Computed values

PBE+D3(BJ) gives WSSe [R3m] a unit cell volume (hexagonal axes) of 167.2 Å³ and a number of atoms in the cell of 9.